First-principles data

Compound, Space group, Case, Method, Isochoric heat capacity [MJ/(m³ K)]
Ti(SO3)2 (titanium(IV) sulfite), "P21/c, monoclinic", at 300 K, r²SCAN+U, 2.16